[DFT (r2SCAN)] BaAuGa2 in Cmcm, #63: unit cell volume = 396.8 Å³, number of formula units Z = 4
[DFT (PBE)] Mn3ZnCo2Ga2N2 in Fmmm, #69 (remark: doubtful): volume of the conventional unit cell = 456.6 Å³, number of formula units Z = 4